DFT results

[HSE06 with spin–orbit coupling] Ga2SiSe [I-42d], free carriers (electrons): highest power factor over relaxation time (with a coefficient of at least 100 microvolt per K, 300 K) = 17 ×10¹⁰ W/(m K² s), highest power factor over relaxation time (with a coefficient of at least 100 microvolt per K, 600 K) = 61 ×10¹⁰ W/(m K² s)
[r²SCAN with spin–orbit coupling] BaSr5S6 [C2/m], hole-type charge carriers: highest power factor over relaxation time (300 K) = 14 ×10¹⁰ W/(m K² s), highest power factor over relaxation time (600 K) = 37 ×10¹⁰ W/(m K² s), highest power factor over relaxation time (900 K) = 53 ×10¹⁰ W/(m K² s)
[r²SCAN with spin–orbit coupling] alpha-SnSe, free carriers (electrons) (remark: The undoped crystal's own electrons and holes change the coefficient by 10 μV/K or more up to 10¹⁸ per cm³ at 900 K, and the second set's often at heavier doping and lower temperature too. Those values hang on the gap, and on giving electrons and holes the same relaxation time. r2SCAN usually makes a gap too narrow. HSE06 gives these bands a gap of 1.01 eV): highest power factor over relaxation time (300 K) = 20 ×10¹⁰ W/(m K² s), highest power factor over relaxation time (600 K) = 55 ×10¹⁰ W/(m K² s), highest power factor over relaxation time (900 K) = 92 ×10¹⁰ W/(m K² s)
[HSE06 with spin–orbit coupling] InPSeS3 [P1], hole-type charge carriers: highest power factor over relaxation time (with a coefficient of at least 100 microvolt per K, 300 K) = 4.0 ×10¹⁰ W/(m K² s)
[HSE06 with spin–orbit coupling] InSnSe3 [P-1], holes: highest power factor over relaxation time (300 K) = 0.16 ×10¹⁰ W/(m K² s), highest power factor over relaxation time (600 K) = 0.50 ×10¹⁰ W/(m K² s), highest power factor over relaxation time (900 K) = 0.74 ×10¹⁰ W/(m K² s)
[HSE06 with spin–orbit coupling] Cd5(BO3)3F [Cm], free carriers (electrons): highest power factor over relaxation time (300 K) = 2.6 ×10¹⁰ W/(m K² s), highest power factor over relaxation time (600 K) = 7.3 ×10¹⁰ W/(m K² s), highest power factor over relaxation time (900 K) = 13 ×10¹⁰ W/(m K² s)
[HSE06 with spin–orbit coupling] RuAl2 [I4/mmm], hole-type charge carriers: highest power factor over relaxation time (300 K) = 14 ×10¹⁰ W/(m K² s), highest power factor over relaxation time (600 K) = 51 ×10¹⁰ W/(m K² s), highest power factor over relaxation time (900 K) = 97 ×10¹⁰ W/(m K² s)
[HSE06 with spin–orbit coupling] PbSe2 [Pa-3], hole-type charge carriers: highest power factor over relaxation time (with a coefficient of at least 100 microvolt per K, 600 K) = 9.3 ×10¹⁰ W/(m K² s), highest power factor over relaxation time (with a coefficient of at least 100 microvolt per K, 900 K) = 21 ×10¹⁰ W/(m K² s)